| compound | space group | method | remark | result |
|---|---|---|---|---|
| Mg5Zn2Al | P63/mmc | r2SCAN | - | C_abs/V of a small sphere in water (400–700 nm) 6.5 μm²/μm³; C_abs/V of a small sphere in water (700–1350 nm) 3.5 μm²/μm³ |
| Ti4NiAg | P4/mmm | r2SCAN | - | partial DOS of Ti 3d states at E_F per eV and Ti atom 0.66; partial DOS of Ni 3d states at E_F per eV and Ni atom 0.49; partial DOS of Ag 4d states at E_F per eV and Ag atom 0.055 |
| Mo0.75W0.25Te2 on WSSe | - | r²SCAN+rVV10 | - | adhesion energy 17.5 meV Å⁻²; interface spacing 3.74 Å; interface dipole (ID) -0.0115 eV |
| Im-3m Li(110) deposited on Fm-3m Ni(111), fit 4 | - | r²SCAN+rVV10 | - | interfacial work of separation 2.41 J/m^2; shortest interatomic distance across the interface 2.31 Å; contact potential -1.59 eV |
| Sr2BiGaS5 | Cmc21 | r²SCAN+rVV10 | - | bulk-to-shear modulus ratio 1.93; v_l 4.31 km/s; S-wave velocity V_S 2.38 km/s; v_m 2.65 km/s; T_D 273 K; κ_min 0.60 W/m·K |
| Te2O5 | P21 | r2SCAN | - | static dielectric constant ε_0 14.0 |
| CuBiS | P1 | PBEsol | - | average DOS within approximately ±0.2 eV of the Fermi level 0.157 states/eV per atom |
| Sr2ScGaS5 | Cmc21 | r2SCAN | - | bulk-to-shear modulus ratio 1.73; v_l 5.02 km/s; S-wave velocity V_S 2.87 km/s; v_m 3.19 km/s; T_D 334 K; κ_min 0.74 W/m·K |
| F-43m GaAs(110) with an I-42d CdSiAs2(110) overlayer | - | r²SCAN+rVV10 with dielectric-dependent hybrid r²SCAN band edges | not checked against measurements | valence band offset ΔE_v (positive if lower in GaAs) -0.18 eV; conduction band offset ΔE_c (positive if lower in GaAs) 0.02 eV |
| YCu2Zn10 | Fmmm | r2SCAN | - | L* (CIELAB colour) 83; a* (CIELAB colour) 2; CIELAB yellow-blue coordinate b* 0.00; CIELAB chroma C* 2 |
| P63/mmc ZrNi3(10-10) deposited on Cmc21 Si2N2O(010) | - | r²SCAN+rVV10 | - | shortest interatomic distance across the interface 1.90 Å; dipole-induced potential shift at the interface -1.22 eV |
| V2FeSi | Ama2 | r2SCAN | - | partial DOS of V 3d states at E_F per eV and V atom 0.80; partial DOS of Fe 3d states at E_F per eV and Fe atom 0.73; partial DOS of Si 3p states at E_F per eV and Si atom 0.13 |